First-principles data

When double perovskite ReSr2LiO6 (Fm-3m) is calculated with r2SCAN with independent particles and HSE06's gap, the electronic permittivity by independent particles is 4.99, the Abbe number is 12.5, the spread of the onset of absorption between polarisations is 0.00 eV, the limiting solar efficiency of a film 500 nm thick is 1.7 % and the absorption coefficient at 589 nm is 0.00 per μm.

When PdRb2S6 (P42/m) (gap: HSE06, wavelength: 589, thickness: 500) is calculated with r2SCAN+rVV10 with independent particles and HSE06's gap, the electronic permittivity by independent particles is 5.47.

We ran r2SCAN+rVV10 with independent particles and r2SCAN+rVV10's gap on CsSnSb (P63mc) and found that its electronic permittivity by independent particles is 10.97 and its spread of the onset of absorption between polarisations is 0.79 eV.

We ran an independent-particle absorption spectrum (r2SCAN, shifted to HSE06's gap) on AuK2H3 (C2/c) and found that its electronic permittivity by independent particles is 3.82, its long-wave birefringence by independent particles is 0.183, its long-wave refractive index by independent particles is 1.95, its spread of the onset of absorption between polarisations is 1.15 eV and its computed height of the onset of absorption above the band gap is 0.04 eV.

We ran an independent-particle absorption spectrum (r2SCAN+D4, shifted to HSE06's gap) on NbSeBr3 (P63/m) and found that its electronic permittivity by independent particles is 7.00, its spread of the onset of absorption between polarisations is 0.16 eV and its computed height of the onset of absorption above the band gap is 0.05 eV.

We ran r2SCAN+rVV10 with independent particles and HSE06's gap on cesium tin chloride (Cmcm) and found that its electronic permittivity by independent particles is 4.01, its Abbe number is 10.3, its spread of the onset of absorption between polarisations is 0.89 eV, its limiting solar efficiency of a film 500 nm thick is 2.6 % and its absorption coefficient at 589 nm is 0.00 per μm.

In experiments on LiAlO2 (phase not stated), the refractive index is 1.624 (at 589 nm, in the basal plane). When alpha-LiAlO2 (R-3m) is calculated with an independent-particle absorption spectrum (r2SCAN, shifted to HSE06's gap), the electronic permittivity by independent particles is 2.80, the long-wave birefringence by independent particles is 0.020, the long-wave refractive index by independent particles is 1.67, the birefringence at 589 nm, if that lies below the direct gap is 0.020, the refractive index at 589 nm, if that lies below the direct gap is 1.68 and the spread of the onset of absorption between polarisations is 0.03 eV.

When yttrium(III) selenide (Pnma) is calculated with an independent-particle absorption spectrum (r2SCAN+rVV10, shifted to HSE06's gap), the electronic permittivity by independent particles is 8.15, the long-wave birefringence by independent particles is 0.087, the long-wave refractive index by independent particles is 2.85, the spread of the onset of absorption between polarisations is 0.04 eV and the computed height of the onset of absorption above the band gap is 0.68 eV.

When CaZn2N2 (P-3m1) is calculated with r2SCAN+rVV10 with independent particles and HSE06's gap, the electronic permittivity by independent particles is 6.21, the spread of the onset of absorption between polarisations is 0.19 eV, the limiting solar efficiency of a film 500 nm thick is 22.4 % and the absorption coefficient at 589 nm is 2.44 per μm.

We ran r2SCAN+rVV10 with independent particles and HSE06's gap on Sn2BO3Br (P321) (gap: HSE06, wavelength: 589, thickness: 500) and found that its electronic permittivity by independent particles is 4.67.

We ran r2SCAN with independent particles and HSE06's gap on Ca2TaN3 (C2/m) (gap: HSE06, wavelength: 589, thickness: 500) and found that its electronic permittivity by independent particles is 7.57.

We ran r2SCAN+rVV10 with independent particles and HSE06's gap on KCdP (P4/nmm) and found that its electronic permittivity by independent particles is 7.82, its spread of the onset of absorption between polarisations is 0.54 eV and its absorption coefficient at 589 nm is 5.42 per μm.